Calculated properties

Calculations on Rb3VF6 (C2/m) with r²SCAN+U yield a stiffness matrix element C11 of 58.6 GPa, a stiffness matrix element C12 of 18.7 GPa, a stiffness matrix element C13 of 30.2 GPa, a stiffness matrix element C22 of 52.8 GPa, a stiffness matrix element C23 of 35.8 GPa and a stiffness matrix element C33 of 56.9 GPa.

Calculations on a neutral Y-on-In antisite in YSc2Pd4In (R-3m) (32-atom cell, chemical potentials of the pure elements) with MS-PBEl yield an E_f of 0.11 eV.

Calculations on TiV3 (Cmcm) with vdW-DF-cx yield a density of states within about 0.2 eV of the Fermi energy of 1.684 states/eV per atom.

Calculations on Ca2AgSn5 (I-42m) with DFT (r2SCAN) (remark: metallic, and in good metals electrons carry most of the heat) yield a ratio of bulk to shear moduli (K/G) of 3.40, a longitudinal elastic wave velocity (v_l) of 2.97 km/s, a shear sound velocity of 1.36 km/s, a Debye sound velocity v_D of 1.54 km/s, a θ_D of 154 K and a κ_min of 0.36 W m-1 K-1.

With DFT (r2SCAN), we obtain for Fe4Ir2GaSi (P-4m2) an E_form of -0.32 eV/atom.

With DFT (r2SCAN), we obtain for Sr3Ni4Ge4 (Immm) an average partial charge on strontium by Bader partitioning of 1.37 e, an average partial charge on nickel by Bader partitioning of -0.42 e and an average partial charge on germanium by Bader partitioning of -0.61 e.

Calculations on K3Li2HgF8 (P-3m1) with DFT (r2SCAN) yield an E_form of -2.49 eV/atom.

With DFT-PBEsol, we obtain for a neutral Au-on-Tm antisite in TmNi4Au (F-43m) (24-atom cell) (remark: doubtful) a cell spin magnetic moment of 8.414 Bohr magnetons.

Calculations on Y2Pd2O7 (Fd-3m) with DFT (r2SCAN) yield a bulk elastic modulus of 200 GPa.

Calculations on Chevrel-phase LaMo6S8 with DFT (r2SCAN) (remark: metallic, and in good metals electrons carry most of the heat) yield a ratio of bulk to shear moduli (K/G) of 1.94, a longitudinal elastic wave velocity (v_l) of 5.12 km/s, a shear sound velocity of 2.83 km/s, a Debye sound velocity v_D of 3.15 km/s, a θ_D of 353 K and a κ_min of 0.85 W m-1 K-1.

With DFT (r2SCAN), we obtain for In4Sn (C2/m) a color coordinate L* of 95, a colour parameter a* of 0.00, a CIELAB b* (+ yellow, − blue) of 0.00 and a C*_ab of 0.00.

With hybrid DFT (HSE06), we obtain for NiCo2SiO4 (Cm) a highest Co on-site moment magnitude within atom-centered spheres of 2.41 Bohr magnetons and a highest Ni on-site moment magnitude within atom-centered spheres of 0.89 Bohr magnetons.

When CaB2O2(OH)4 (C2/c) is measured, the refractive index is 1.614 (vimsite, at 589 nm, greatest principal value). Calculations on CaB2O2(OH)4 (C2/c) with hybrid DFT (HSE06) yield an electronic contribution to the dielectric constant of 2.55, an index of refraction of 1.60, an optical birefringence of 0.026, a reflectance in the transparent region below the gap of 0.053 and an electronic polarizability of 8.59 Å³ per formula unit.

Calculations on Ca2InAlO5 (Cmc2_1) with DFT (r2SCAN) (remark: signs depend on the cell's orientation) yield an electronic contribution to the electro-optic coefficient r33 of 0.11 pm/V, an electronic contribution to the electro-optic coefficient r13 of 0.21 pm/V, an electronic contribution to the electro-optic coefficient r23 of -0.26 pm/V, an electronic contribution to the electro-optic coefficient r42 of -0.27 pm/V and an electronic contribution to the electro-optic coefficient r51 of 0.23 pm/V.

With DFT (LDA), we obtain for BN (F-43m) (+2.25% shear strain between [110] and [001]) a softest optical mode frequency at q = 0 (negative if unstable) of 1047 cm-1.

With r²SCAN+rVV10, we obtain for GdSbI6 (C2) a distance to the convex hull of 4 meV atom⁻¹, a cohesive energy (E_coh) of 2.95 eV/atom, a crystallographic density D_x of 5.08 g/cc and a formation enthalpy with spin-orbit coupling of -0.960 eV/atom.

With r²SCAN + SOC, we obtain for Cu2CdGeS4 (I-42m) (remark: The undoped crystal's own electrons and holes change the coefficient by 10 μV/K or more up to 10¹⁹ per cm³ at 900 K, and the second set's often at heavier doping and lower temperature too. Those values hang on the gap, and on giving electrons and holes the same relaxation time. r2SCAN usually makes a gap too narrow. HSE06 gives these bands a gap of 1.60 eV) an intrinsic Seebeck coefficient at 600 K of -420 μV K⁻¹ and an intrinsic Seebeck coefficient at 900 K of -268 μV K⁻¹.

Calculations on α-TiPt ((001) in-plane biaxial strain of +2%, no out-of-plane cell relaxation) with EAM (force field) yield a softest optical mode frequency at q = 0 (negative if unstable) of 41.58 cm-1.

With r²SCAN with HSE06 band edges, we obtain for an O vacancy defect in TiSnO4 (Cm) (Wyck. 2a, frac. coords. 0.12 0 0.78, most defect-favoring growth limit) (remark: further charges may be stable) a defect formation energy at the valence band maximum (q = +2) of -4.00 eV and a defect formation energy at the valence band maximum (q = +1) of -0.81 eV.

Calculations on La3Tl3Se2STe3 (Cm) with optB88-vdW yield an orientationally averaged effective hole mass (harmonic average) of 0.337 m₀ and an energy relative to the composition-weighted average of LaTlSeTe and LaTlSTe in their R3m forms of 0.633 meV atom⁻¹.

Calculations on Al12Si (Im-3) with v2-sregTM yield a calculated E_gap of 0.00 eV.

Calculations on ZrTi2Ni2Pd2As4 (Pm) with DFT (r2SCAN) yield a 4d-projected electron count per Zr site in the occupied bands of 3.1, a centre of gravity of the occupied Zr 4d states with respect to the Fermi energy of -3.15 eV, a 3d-projected electron count per Ti site in the occupied bands of 2.9, a centre of gravity of the occupied Ti 3d states with respect to the Fermi energy of -2.28 eV, a 3d-projected electron count per Ni site in the occupied bands of 8.9 and a centre of gravity of the occupied Ni 3d states with respect to the Fermi energy of -2.41 eV.

With DFT (r2SCAN), we obtain for SrRh4Sn2 (P4_2/mnm) an ε_2^inter(3 eV) of 14 and an ε_2^inter(5 eV) of 5.1.

Calculations on Mg4PdBi (C2/c) with DFT (r2SCAN) yield an average partial charge on magnesium by Bader partitioning of 1.40 e, an average partial charge on palladium by Bader partitioning of -3.11 e and an average partial charge on bismuth by Bader partitioning of -2.47 e.